Measured properties

NaAlSi by measurement -> Sommerfeld coefficient 2.169 mJ/(mol K²)